Calculated properties

HfTa4C3N (space group Cm); r²SCAN; unit cell volume (Z = 2): 221.5 Å³; volume per atom: 12.31 Å³
Ta4BC (space group P4/mcc); r²SCAN; unit cell volume (Z = 2): 158.8 Å³
Pb$_2$SnTiO$_6$ (space group P4/mmm); GGA-PBE; unit cell volume (10 atoms): 133.9 Å³
SnSi$_2$ (space group I$\bar{4}$m2); GGA-PBEsol; unit cell volume: 293.1 Å³; number of formula units Z: 4
TaW$_2$N$_3$ (space group R32); GGA-PBEsol; unit cell volume (hexagonal axes, 18 atoms): 184.9 Å³; volume per atom: 10.27 Å³
CuIn$_2$ (space group Immm); DFT-LDA (remark: doubtful: it relaxed to a cell whose proportions differ from the given one's by over 8%); unit cell volume: 114.7 Å³; number of atoms in the cell: 6
PdAuAg$_6$In$_4$ (space group Cm); PET-OMat-S (machine-learned potential); unit cell volume (Z = 2): 459.1 Å³; volume per atom: 19.13 Å³
Zn$_2$WO$_4$ (space group C2/c); r²SCAN; unit cell volume (28 atoms): 375.9 Å³; volume per atom: 13.43 Å³